Calculated properties

The (110) surface of HfTaMn2 in P4/mmm (8.7 Å film) was studied in PBEsol+DMFT, where its Sommerfeld coefficient γ equals 23.432 mJ/(mol K²).

Within PBEsol+DMFT at 600 K with a fixed double counting, NbCoB2 in Pnma, #62 (double counting: fixed, bands: pbesol, kelvin: 600) is found to have a share of the density of states projected onto magnetic ions at the poorer gap edge in dynamical mean-field theory (0 if there is no gap or a wide band sets it) of 0.00 % and an electronic heat capacity coefficient by DMFT of 4.64 mJ/(mol K²).

Within r2SCAN+rVV10, BaGa2Se2S2 in Cccm is found to have a heat capacity at 50 K and constant volume of 58.1 J/(mol K), a heat capacity at 100 K and constant volume of 108.5 J/(mol K), a heat capacity at 200 K and constant volume of 149.8 J/(mol K), a heat capacity at 298 K and constant volume of 162.4 J/(mol K), a heat capacity at 600 K and constant volume of 171.5 J/(mol K) and a heat capacity at 1000 K and constant volume of 173.6 J/(mol K).

Li3Pa3VSe8 in R-3m was studied in DFT-r2SCAN, where its E_hull equals 38 meV atom⁻¹, its cohesion energy equals 4.72 eV atom⁻¹, its DOS at the Fermi level equals 0.49 per eV per atom, its band-structure Sommerfeld coefficient γ_band equals 17.2 mJ/(mol K²), its density equals 6.33 g/cm3 and its ΔHf (incl. SOC) equals -1.470 eV atom⁻¹.

TaCrC in P3m1 was studied in PBEsol+DMFT, where its Sommerfeld coefficient γ equals 3.741 mJ/(mol K²).

Sr4SnSi3 in Pmm2, #25 was studied in DFT-r2SCAN, where its E_hull equals 32 meV atom⁻¹, its cohesion energy equals 3.63 eV atom⁻¹, its DOS at the Fermi level equals 0.32 per eV per atom, its band-structure Sommerfeld coefficient γ_band equals 6.08 mJ/(mol K²), its density equals 3.89 g/cm3 and its ΔHf (incl. SOC) equals -0.578 eV atom⁻¹.

Within r2SCAN+U, CaMg14CoO16 in P4/mmm is found to have a vibrational entropy S_vib at T = 50 K of 6 J/(mol K), a vibrational entropy S_vib at T = 100 K of 54 J/(mol K), a vibrational entropy S_vib at T = 200 K of 259 J/(mol K), a vibrational entropy S_vib at T = 298 K of 470 J/(mol K), a vibrational entropy S_vib at T = 600 K of 947 J/(mol K) and a vibrational entropy S_vib at T = 1000 K of 1338 J/(mol K).

Rh5Ir3 in P4/mmm, #123 was studied in DFT-r2SCAN, where its E_hull equals 10 meV atom⁻¹, its cohesion energy equals 6.09 eV atom⁻¹, its DOS at the Fermi level equals 1.10 per eV per atom, its band-structure Sommerfeld coefficient γ_band equals 20.72 mJ/(mol K²), its density equals 16.29 g/cm3 and its ΔHf (incl. SOC) equals -0.027 eV atom⁻¹.